Simulation summary

* triclinic C$_{2}$FNO (space group P$\bar{1}$): TASK computed band gap 5.1 eV
* monoclinic ZnRuP$_{2}$O$_{7}$ (space group P2$_{1}$/c): HSE computed band gap 3.5 eV
* tetragonal ZrTaCoSi$_{2}$(100) slab (space group I$\bar{4}$m2), d$_{slab}$ = 3.8 Å: PBEsol+DMFT computed band gap 0.0 eV
* triclinic Ba$_{3}$YWAs$_{5}$ (space group P$\bar{1}$): HSE computed band gap 1.0 eV
* KPuGeO5 (space group C2/c): r2SCAN+U computed band gap 1.2 eV
* CuHg2Te3 (space group Imm2): r2SCAN+rVV10 computed band gap 0.0 eV
* NaCoPu2N4 (space group Cmcm): HSE computed band gap 0.3 eV
* trigonal Ga$_{3}$Al$_{2}$SbN$_{3}$As$_{3}$(10$\bar{1}$0) slab (space group P31m), d$_{slab}$ = 15.4 Å: LDA (remark: doubtful: the cells may differ in a second way, such as a distortion that only some of them made, so their differences needn't come from the stated change) computed band gap 0.2 eV
* tetragonal In$_{5}$As$_{4}$Sb (space group I$\bar{4}$): HSE computed band gap 0.3 eV
* V2Ni9As (space group P4/mmm): r²SCAN computed band gap 0.0 eV
* SrCaV2O6 (space group Pmc21): HSE computed band gap 1.6 eV
* tetragonal TaNbWMo (space group I4/mmm), -1.5% (001) biaxial strain, out-of-plane dimension fixed: r²SCAN computed band gap 0.0 eV